Q: What does r2SCAN+rVV10 give for RbLiNpSe3 (No. 11)?
A: The splitting between the top valence band and the next same-spin band is 0.02 eV.

Task: estimate the DFT (r2SCAN) result for Rb3BaNi2Ir2O12 (No. 160).
Answer: bulk modulus 92 GPa

Q: What does optB88-vdW give for TaZnRhAl (No. 216)?
A: The DOS within ~0.2 eV of E_F is 0.568 states/eV per atom and the average Fermi velocity is 3.880 10⁵ m/s.

Q: What does hybrid DFT (HSE06) give for BaGa2SnO6 (No. 12) (temperature: 300)?
A: The lattice thermal conductivity along the most conductive direction at 300 K from the Boltzmann transport equation with HSE06 is 7.67 W/m·K, the Tr(κ_L)/3 of the isotope-pure crystal at 300 K from the phonon Boltzmann equation with HSE06 is 5.98 W/m·K, the relative weight of the four-phonon channel in the scattering of phonons that carry heat, from HSE06-based Boltzmann transport at 300 K is 5.9 %, the MFP below which phonons contribute 50% of κ_lat at 300 K (HSE06, BTE) is 15.4 nm, the BTE-calculated a-axis lattice thermal conductivity κ_L at T = 300 K at the HSE06 level is 7.66 W/m·K and the BTE-calculated LTC along the b axis at 300 K using HSE06 is 6.02 W/m·K.

Q: What does r2SCAN+D4 give for Hf2AsTe2 (No. 166)?
A: The degree of elongation of the equilibrium particle shape is 1, the equilibrium crystal shape (ECS) flatness is 5.01, the percentage of total facet area from the dominant form in the equilibrium morphology is 69 %, the area-averaged γ of the equilibrium crystal shape (ECS) is 0.30 J/m², the 5 nm particle formation energy is -0.969 eV atom⁻¹ and the Wulff shape sphericity Ψ is 0.61.

Task: estimate the DFT (r2SCAN) result for LaCuPO (No. 129).
Answer: λ_dip (reflectance) 450 nm and R at the reflectance dip 23 %

Q: What does r2SCAN+rVV10 give for Ba4PI2Br (P2/m)?
A: The nearest-neighbour Ba–P distance is 3.13 angstrom, the nearest-neighbour Ba–Br distance is 3.31 angstrom and the nearest-neighbour Ba–I distance is 3.47 angstrom.

Task: estimate the PBEsol+DMFT result for a Nb_Co (q = 0) center in Nb2RhCo (No. 123) (32-atom cell).
Answer: maximum dynamically screened moment of a d shell in the paramagnetic state 0.275 μ_B and largest unscreened (instantaneous) d-shell local moment 1.736 μ_B

Task: estimate the DFT (r2SCAN) result for BaCa2AgF8 (No. 2).
Answer: gravimetric heat capacity at constant volume (298 K) 0.562 J/g·K

Q: What does r2SCAN with HSE06 band edges give for a C_N center in Mg2GaPN4 (No. 31) (site 4b at 0.22 0.81 0.09)?
A: The FWHM at 300 K of the luminescence from electron capture by a centre of charge 0 is 0.60 eV.

Q: What does HSE06 with spin-orbit coupling give for TlBi3Te2I6 (No. 166)?
A: The HSE06 direct–fundamental gap difference including SOC is 0.10 eV and the decrease in the HSE06 bandgap on including SOC is 0.91 eV.

Q: What does DFT (r2SCAN) give for La2NiAu (Pmn21)?
A: The N_5d(E_F) of La in states/(eV·La atom) is 1.15, the N_4f(E_F) of La in states/(eV·La atom) is 0.11, the N_3d(E_F) of Ni in states/(eV·Ni atom) is 0.30 and the N_5d(E_F) of Au in states/(eV·Au atom) is 0.057.

Q: What does DFT (r2SCAN) give for HfAuCuIn (No. 216) (on the lattice of HfPdCuIn) (remark: doubtful)?
A: The average Fermi velocity is 7.479 10⁵ m/s.

Task: estimate the r2SCAN+rVV10 with HSE06 band edges result for V on In's site in AgIn2SbTe2 (Cmc21) (remark: further charges may be stable).
Answer: number of unpaired spins in charge state 0 2

Q: What does DFT (PBEsol) give for Ca2SeH2 (No. 139)?
A: The lowest zone-center optical phonon frequency (negative if imaginary) is 121.1 1/cm, the mean high-frequency relative permittivity is 5.770, the static refractive index n(0) averaged over directions is 2.402 and the n_e − n_o is 0.029.

Task: estimate the DFT (r2SCAN) result for CoAl3 (No. 12).
Answer: C11 243 GPa, C12 73.8 GPa, C13 67.5 GPa, C22 268 GPa, C23 65.1 GPa and C33 261 GPa

Q: What does DFT (r2SCAN) give for La2Rh6P (No. 225)?
A: The nearest-neighbour Rh–P distance is 2.27 angstrom and the nearest-neighbour La–Rh distance is 3.02 angstrom.

Q: What does r2SCAN+rVV10 give for chalcopyrite ZnSiP2 (I-42d)?
A: The ΔE_f is -0.4 eV atom⁻¹.
Experimentally, it has a formation enthalpy of -123.9 kJ/mol.

Q: What does GFN1-xTB (tight binding) give for Al4P3Bi (No. 121)?
A: The volume is 25 Å3/atom.

Task: estimate the r2SCAN+U result for Sr2Mn3(HPO4)2(PO4)2 (No. 14).
Answer: n-type DOS effective mass 0.52 mₑ, electron effective density of states (Nc) at 300 K 9.3e+18 per cm³, energy distance to the next-lowest conduction band with the same spin orientation 0.55 eV, m_dh* 16 mₑ, valence band effective density of states N_v at 300 K 1.5e+21 per cm³ and splitting between the top valence band and the next same-spin band 0.12 eV

Task: estimate the r2SCAN with HSE06 band edges result for a V_N center in chalcopyrite GaAlN2.
Answer: ZPL (h⁺ capture at q = 0) 3.48 eV, Franck–Condon shift for hole capture at charge 0 0.73 eV, average phonon energy for hole capture in charge state 0 59 meV, lower-bound Huang-Rhys factor for capture of a hole by the defect with charge 0 12.4, classical hole capture barrier (q = 0) 2.56 eV and emission peak energy for radiative hole capture in charge state 0 2.74 eV

Q: What does r2SCAN+rVV10 give for CaMg2SbAs (No. 156)?
A: The C11 is 97.3 GPa, the C12 is 33.7 GPa, the C13 is 25.1 GPa, the C33 is 85.2 GPa, the C44 is 38.0 GPa and the C14 is 1.7 GPa.

Q: What does DFT (r2SCAN) give for KAmO4 (No. 15)?
A: The splitting between the top valence band and the next same-spin band is 0.00 eV.

Task: estimate the r2SCAN+rVV10 result for CaIn5S8 (No. 216).
Answer: average Bader charge of Ca 1.51 e, average Bader charge of In 1.36 e and average Bader charge of S -1.04 e